Calculated properties

| Formula | Space group | System | Theory | Remark | Result |
|---|---|---|---|---|---|
| Fe6CN2 | P-31m | at 15 GPa | SOGGA | - | V/N 8.5 Å^3/atom |
| YCu2P2 | P-3m1, no. 164 | (0001) slab | r2SCAN | - | E_vac − E_F 5.28 eV |
| LaFeSb2 | P4/nmm, no. 129 | - | AM05 | not the ground state; doubtful | computed energy band gap 0.00 eV |
| Si(001) with a PtSi overlayer, with Pd segregation | - | - | r²SCAN with HSE06 band edges | this method failed its lab check | n-type Schottky barrier 0.73 eV; p-type Schottky barrier 0.39 eV |
| AgBi2IrO8 | Cmmm | - | r2SCAN | - | (V_xx − V_yy)/V_zz at the Ag site 0.99; V_zz(Bi) 18.5 ×10²¹ V/m²; absolute value of the nuclear quadrupole coupling constant of bismuth 188 MHz; highest NQR transition frequency for Bi 31.3 MHz |
| Ni2CuIn5 | Imm2, no. 44 | at 8 GPa | r2SCAN | - | unit-cell parameter c 22.76 Å; density ρ 8.785 g/cm³; average distance from each atom to its closest neighbor 2.646 Å; shortest In–X distance (X in the first shell) 2.575 Å; first-shell In bond distance (max.) 3.143 Å; relative volume variation -9.495 % |
| WZ aluminum arsenide | - | - | r2SCAN | - | V_zz(Al) 0.092 ×10²¹ V/m²; (V_xx − V_yy)/V_zz at the Al site 0.00; absolute value of the nuclear quadrupole coupling constant of aluminum 0.326 MHz; highest NQR transition frequency for Al 0.098 MHz; V_zz(As) 0.77 ×10²¹ V/m²; (V_xx − V_yy)/V_zz at the As site 0.00 |
| Cs2CdGe3S8 | P2_12_12_1, no. 19 | - | HSEsol | - | ΔH_f -0.80 eV/atom |